DFT results

Compound; System; Functional; Remark; Result
amorphous InGaZnO4; La on In's site, mean over sites; HSE; "this method missed its lab check; a learned potential made the glass; only 3 of 6 sites gave a value"; "vertical (Franck–Condon) +1 → 0 transition level above the VBM 1.87 eV; vertical (Franck–Condon) +1 → 0 transition level below the CBM 0.90 eV"
O-W glass (25 at.% W, balance O); Ag_{i} center, mean of the individual site values; HSE; "this method missed its lab check; a learned potential made the glass; only 1 of 6 sites gave a value"; "vertical (Franck–Condon) +2 → +3 transition level above the VBM -0.37 eV; vertical (Franck–Condon) +2 → +3 transition level below the CBM 4.23 eV"
O-La-Si glass (18.2 at.% La and 18.2 at.% Si, balance O); Re_{Si} center, mean of the individual site values; HSE; "this method missed its lab check; a learned potential made the glass"; "vertical (Franck–Condon) 0 → -1 transition level above the VBM 5.27 eV; vertical (Franck–Condon) 0 → -1 transition level below the CBM 0.56 eV; vertical (Franck–Condon) -1 → 0 transition level above the VBM 2.57 eV; vertical (Franck–Condon) -1 → 0 transition level below the CBM 3.27 eV"
O-Hf-Si-N glass (18.2 at.% Hf, 18.2 at.% Si and 18.2 at.% N, balance O); C_{O} center, mean of the individual site values; HSE; "this method missed its lab check in oxides; a learned potential made the glass"; "vertical (Franck–Condon) -2 → -1 transition level above the VBM 1.53 eV; vertical (Franck–Condon) -2 → -1 transition level below the CBM 2.86 eV"
O-Hf glass (33.3 at.% Hf, balance O); C_{O} center, mean of the individual site values; HSE; "this method missed its lab check; a learned potential made the glass; only 3 of 6 sites gave a value"; "vertical (Franck–Condon) +2 → +1 transition level above the VBM 4.33 eV; vertical (Franck–Condon) +2 → +1 transition level below the CBM 1.26 eV"
O-Al-Mg glass (28.6 at.% Al and 14.3 at.% Mg, balance O); C_{i} center, mean of the individual site values; HSE; "this method missed its lab check; a learned potential made the glass; only 2 of 6 sites gave a value"; "vertical (Franck–Condon) +2 → +3 transition level above the VBM -1.02 eV; vertical (Franck–Condon) +2 → +3 transition level below the CBM 6.27 eV; vertical (Franck–Condon) +2 → +1 transition level above the VBM 5.17 eV; vertical (Franck–Condon) +2 → +1 transition level below the CBM -0.06 eV"
amorphous HfSiO4; electrons trapped by the film itself, mean over sites; HSE; "this method missed its lab check; a learned potential made the glass"; "vertical (Franck–Condon) -1 → 0 transition level above the VBM 3.88 eV; vertical (Franck–Condon) -1 → 0 transition level below the CBM 2.06 eV; vertical (Franck–Condon) -2 → -1 transition level above the VBM 2.90 eV; vertical (Franck–Condon) -2 → -1 transition level below the CBM 3.04 eV"
amorphous SrTiO3; As on Ti's site, mean over sites; HSE; "this method missed its lab check; a learned potential made the glass"; "vertical (Franck–Condon) 0 → +1 transition level above the VBM 1.30 eV; vertical (Franck–Condon) 0 → +1 transition level below the CBM 3.50 eV; vertical (Franck–Condon) 0 → -1 transition level above the VBM 4.17 eV; vertical (Franck–Condon) 0 → -1 transition level below the CBM 0.63 eV; vertical (Franck–Condon) -1 → 0 transition level above the VBM 0.50 eV; vertical (Franck–Condon) -1 → 0 transition level below the CBM 4.30 eV"
amorphous Ta2O5; electrons trapped by the film itself, mean over sites; HSE; "this method missed its lab check; a learned potential made the glass"; "vertical (Franck–Condon) -1 → 0 transition level above the VBM 3.78 eV; vertical (Franck–Condon) -1 → 0 transition level below the CBM 1.10 eV; vertical (Franck–Condon) -2 → -1 transition level above the VBM 3.85 eV; vertical (Franck–Condon) -2 → -1 transition level below the CBM 1.04 eV"
O-Al glass (40 at.% Al, balance O); Si_{O} center, mean of the individual site values; HSE; "this method missed its lab check; a learned potential made the glass"; "vertical (Franck–Condon) +1 → +2 transition level above the VBM 1.51 eV; vertical (Franck–Condon) +1 → +2 transition level below the CBM 3.95 eV; vertical (Franck–Condon) +1 → 0 transition level above the VBM 4.98 eV; vertical (Franck–Condon) +1 → 0 transition level below the CBM 0.48 eV; vertical (Franck–Condon) 0 → +1 transition level above the VBM 1.93 eV; vertical (Franck–Condon) 0 → +1 transition level below the CBM 3.53 eV"
amorphous La2O3; interstitial B, mean over sites; HSE; "this method missed its lab check; a learned potential made the glass; only 1 of 4 sites gave a value"; "vertical (Franck–Condon) +2 → +3 transition level above the VBM 2.40 eV; vertical (Franck–Condon) +2 → +3 transition level below the CBM 2.52 eV"
Al-N glass (50 at.% N, balance Al); As_{Al} center, mean of the individual site values; HSE; "this method missed its lab check in oxides; a learned potential made the glass; only 2 of 6 sites gave a value"; "vertical (Franck–Condon) +2 → +1 transition level above the VBM 2.81 eV; vertical (Franck–Condon) +2 → +1 transition level below the CBM 0.73 eV"